Computed values

triclinic AgZn₃GaS₅ (P1, #1), Pm_Ag, 1a site at (0, 0, 0); r²SCAN with HSE06 band edges (remark: further charges may be stable); emission FWHM at 300 K for hole capture in charge state +1 0.28 eV
orthorhombic CsAgCl₂, V_Cs; r²SCAN+rVV10 with HSE06 band edges (remark: further charges may be stable); FWHM at 300 K of the luminescence from electron capture by a centre of charge 0 0.47 eV
BaZn2Si2O7 (Cmcm), Zn on Ba's site; r²SCAN with HSE06 band edges; FWHM at 300 K of the luminescence from electron capture by a centre of charge +1 0.76 eV
cubic Ca₆HfO₈ (Fm-3m, #225), N_O, Wyckoff 24e, x = 0.22, y = 0, z = 0; r²SCAN with HSE06 band edges; FWHM at 300 K of the luminescence from electron capture by a centre of charge 0 0.64 eV
monoclinic ordered Ga₀.₁₂₅Al₀.₈₇₅N (Cm, #8), V_N, crystallographic site 4b, atomic coordinates (0.15, 0.25, 0.17); DD-RSH-CAM; emission FWHM at 300 K for hole capture in charge state 0 0.63 eV
cubic antiperovskite Ca₃BiN, C_N; r²SCAN with HSE06 band edges; emission FWHM at 300 K for hole capture in charge state -1 0.29 eV
monoclinic K₃BAs₂ (C2/c, #15), Hᵢ; r²SCAN+rVV10 with HSE06 band edges; FWHM at 300 K of the luminescence from electron capture by a centre of charge 0 0.42 eV
huanzalaite (magnesium wolframate), Ce_Mg; r²SCAN with HSE06 band edges (remark: further charges may be stable); emission FWHM at 300 K for hole capture in charge state +1 0.61 eV